First-principles data

Task: estimate the r2SCAN result for monoclinic HfTi$_2$Ni$_3$PdAs$_4$ [Pm].
Answer: minimum nickel–arsenic bond distance d$_{min}$ 2.33 Å, minimum palladium–arsenic bond distance d$_{min}$ 2.44 Å, minimum titanium–arsenic bond distance d$_{min}$ 2.51 Å and minimum hafnium–arsenic bond distance d$_{min}$ 2.69 Å

Q: What does HSE03 give for a two-dimensional structure of monoclinic VPdTe$_4$ (vanadium palladium telluride) [Cm] (layer count 2)?
A: The net magnetization is 0.2 Bohr magnetons per atom.

Task: estimate the r2SCAN+rVV10 shifted to the HSE06 gap result for Fr2LiYBr6 [Fm-3m].
Answer: lowest photon energy with direct absorption coefficient α$_{dir}$ ≥ 10 μm⁻¹ 5.63 eV, direct absorption coefficient at 589 nm 0.00 per μm and ideal solar cell efficiency for a 0.5 μm thick absorber with direct absorption only 0.0 %

Q: What does r2SCAN+rVV10 give for tetragonal Ba$_2$CaTe$_2$ (barium calcium telluride) [P4/mbm]?
A: The real part of the dielectric function at 633 nm is 3.0 and the imaginary dielectric function ε$_2$(633 nm) is 5.3.

Q: What does r2SCAN give for Y6IrSe5 [C2/m]?
A: The calculated band gap with SOC is 0.00 eV.

Q: What does r2SCAN give for orthorhombic Ba$_2$Pd$_3$As$_3$ (barium palladium arsenide) [Immm]?
A: The real part of the dielectric function at 633 nm is 2.2 and the imaginary dielectric function ε$_2$(633 nm) is 11.

Q: What does r2SCAN+U give for InTi2RuO5 [Cmcm]?
A: The heat of formation is -2.2 eV atom⁻¹.

Task: estimate the r2SCAN+rVV10 result for a Zr(0001) [P6$_3$/mmc]/Bi$_2$TeO$_5$(100) [Aem2] stack (remark: this method failed a lab check: work of separation).
Answer: work of separation 5.19 J m⁻²